Simulation summary

Calculations on CoMnTa$_{2}$Te$_{4}$ in No. 31 with r2SCAN+rVV10 (remark: the magnetic order is undecided) yield a magnetic moment of 3.66 μB/formula unit.
With DFT (r2SCAN), we obtain for OsB$_{2}$ in No. 166 a magnetic moment of 0.00 μB/formula unit.
Calculations on ScCo$_{4}$Bi in No. 216 with DFT (r2SCAN) yield a magnetic moment of 6.01 μB/formula unit.
With DFT (LDA), we obtain for La2TiCoO6 in Fm-3m (remark: another spin order may be lower) a magnetic moment of 1.00 μB/formula unit.
With DFT (r2SCAN), we obtain for YMnIn in No. 194 a magnetic moment of 0.00 μB/formula unit.
With DFT (r2SCAN), we obtain for TaNbSi$_{2}$N$_{6}$ in No. 156 a magnetic moment of 0.00 μB/formula unit.
Calculations on FeF$_{3}$·2H$_{2}$O in No. 12 with r2SCAN+U+rVV10 yield a magnetic moment of 0.00 μB/formula unit.
Calculations on HfTi$_{2}$CN$_{2}$ in No. 164 with DFT (r2SCAN) yield a magnetic moment of 0.00 μB/formula unit.
With DFT (r2SCAN), we obtain for cubic NiP$_{2}$ a magnetic moment of 0.00 μB/formula unit.
With r2SCAN+rVV10, we obtain for L12 ThRh$_{3}$ a magnetic moment of 0.00 μB/formula unit.
Calculations on Ag$_{2}$Pt$_{2}$O$_{7}$ in No. 227 with DFT (r2SCAN) yield a magnetic moment of 1.02 μB/formula unit.
With DFT (r2SCAN), we obtain for BaCu3PSe5 in P63/mmc a magnetic moment of 0.17 μB/formula unit.